Sr3CoO5 [P6_3, #173]
functional: r²SCAN+U
remark: the magnetic order is undecided
magnetic moment per formula unit: 5.00 μB

Na3TlPu2Se6 [C2/m, #12]
functional: r²SCAN+rVV10
magnetic moment per formula unit: 0.00 μB

Ac2CCl2 [R-3m]
functional: r²SCAN+rVV10
magnetic moment: 0.00 μB per formula unit

Y3Zn2Ga9 [Immm, #71]
functional: r²SCAN
net magnetic moment: 0.00 μB per formula unit